formula; space group; case; method; remark; result; experiment
PrPdIn5; P4/mmm; -; a learned potential, quasi-harmonic to first order, on a structure that the potential relaxed and DFT didn't; -; thermal expansion along c at 300 K by a learned potential 17.4 10⁻⁶/K; -
Zr6TcPb2; P-62m; -; r²SCAN; -; "density 8.69 g/cm³; energy above competing phases 24 meV/atom; cohesive energy 5.42 eV/atom; states at Fermi level 1.05 per eV per atom"; -
Sc2S3; Immm; -; r²SCAN+rVV10; -; "density 2.91 g/cm³; cohesive energy 5.73 eV/atom"; "Sc2S3 (Fddd): cohesive energy = 5.71 eV per atom (heats of formation); Sc2S3 (orthorhombic, Fddd): density = 2.91 g/cm³ (298 K)"
AlAs–AlSb alloy (40% AlSb) doped with Zn to 10^19.1 cm⁻³, grown at 520 °C, anion share 0.5 and a hydrogen partial pressure of 10^−3 bar, with a post-growth anneal at 350 °C; -; -; VASP (PBEsol); -; "log10 of the holes per cm³ 19.10; acceptor level 0.0529 eV; supersaturation -0.0942 eV"; -
HfNbC2; R-3m; neutral vacant C site, supercell size: 28 atoms; r²SCAN; -; density of states within about 0.4 eV of the Fermi level 0.268 states/eV per atom; -
TlInS2-II; R-3m; -; LDA; doubtful: it includes the strain energy of another functional's geometry; energy of formation -0.61 eV/atom; -
Cs2HgCrCl6; I4/mmm; -; r²SCAN+U+rVV10; -; net moment 0.00 μB/atom; -
alpha-ZnP2O6; -; -; r²SCAN; -; net moment 0.00 μB/atom; -
CaBiO2I; P21/m; -; r²SCAN+rVV10; -; "density 5.98 g/cm³; energy above competing phases 35 meV/atom; cohesive energy 4.39 eV/atom"; -
La3I7; P-3; -; r²SCAN+rVV10; -; "density 5.13 g/cm³; energy above competing phases 98 meV/atom; cohesive energy 3.89 eV/atom; states at Fermi level 0.61 per eV per atom"; -
Na4PdS3; Immm; -; optB86b-vdW; -; net moment 0.00 μB/atom; -
MgFe2TiO6; R3; -; r²SCAN+U; -; "density 4.55 g/cm³; energy above competing phases 26 meV/atom"; -
Sr2Cu3; R-3m; -; r²SCAN; -; "density 3.92 g/cm³; energy above competing phases 119 meV/atom; cohesive energy 3.01 eV/atom; states at Fermi level 0.51 per eV per atom"; -
Ca2GaAlSi2; Imm2; -; PBEsol; -; "logarithmic mean energy of the phonons that couple 6.2 meV; London penetration depth without defects 72 nm; coherence length without defects 48 nm; spread of the superconducting gap over the Fermi surface 65 %; product of λ and the phonons' mean square energy 225 meV²"; -
Cd2SSe; P-4m2; -; PBEsol on HSE06 bands with spin–orbit coupling; -; "hole mobility at 300 K (in the basal plane) 46.55 cm²/(V s); hole mobility at 300 K (along c) 35.62 cm²/(V s); hole mobility at 300 K (in the strained plane, on average) 46.55 cm²/(V s); hole mobility at 300 K (normal to the strained plane) 35.62 cm²/(V s)"; -
Cu/Ir(111) surface (T = 250 °C, p = 2 Pa); -; -; RPBE; -; "lowest exchange energy with the second layer 0.76 eV; barrier of O + H 1.21 eV"; -
LiCrSe2; I41/amd; -; r²SCAN; -; volume 18.6 Å³/atom; -
LiMoB4; P6/mmm; -; r²SCAN; -; energy of formation -0.34 eV/atom; -
CdBr2; Pnnm; -; HSE06; -; calculated least direct gap 3.20 eV; CdBr2 (R-3m): band gap = 4.5 eV
YBiTe3; R-3m; -; r²SCAN+rVV10; -; energy of formation -0.94 eV/atom; -
bcc Na; -; +1% biaxial strain in (110), no Poisson relaxation; PBEsol; -; phonon-limited resistivity at 300 K 3.9 μΩ cm; unstrained Na (bcc, Im-3m): resistivity = 4.6 μΩ cm (293 K)
Dy2WOsB4; Pmn21; -; PBE; -; "shear modulus 129 GPa; Young's modulus 318 GPa"; -
MgGa2S4; I-4; -; G0W0 with the Wannier-Mott model (from r²SCAN); with the binding by the Wannier-Mott model; calculated optical gap by G0W0 and the Bethe-Salpeter equation 4.46 eV; -
rocksalt PbTe; -; -; PBE; -; "shear modulus (Hill average) 24.34 GPa; Young's modulus (Hill average) 60.39 GPa; elastic constant C11 105.5 GPa; elastic constant C12 5.44 GPa; elastic constant C44 14.34 GPa; Poisson's ratio (Hill average) 0.240"; shear modulus = 22 GPa (cubic, polycrystal, 293 K), Young's modulus = 56.9 GPa, C11 = 107.2 GPa (single crystal, 298 K, adiabatic), C12 = 8 GPa (cubic), C44 = 13.43 GPa (single crystal, 303.2 K), Poisson's ratio = 0.26